DFT results

## CuGaO₆W₂ (R3), +1.6% (0001) biaxial strain, out-of-plane dimension fixed
PBEsol+DMFT results
electronic specific heat coefficient: 14.01 mJ/(mol K²)

## CrGeV₆ (Pm-3)
DFT (r2SCAN) results
energy above the hull (EAH): 19 meV per atom
cohesive energy per atom: 4.61 eV per atom
N(EF): 0.51 per eV per atom
bare Sommerfeld coefficient: 9.52 mJ/(mol K²)
ρ: 6.78 g/cm³